Calculated properties

Compound	Symmetry	Method	Total spin moment [μB/formula unit]
Ag$_2$MnV$_2$O$_7$	P-42$_1$m	r2SCAN+U	0.00
Y$_2$RuSi$_2$	C2/m	r²SCAN	0.27
BaRuSi	P4/nmm	r2SCAN+rVV10	0.00
Ba4CaTiNb2O12	Fd-3m	r²SCAN	0.00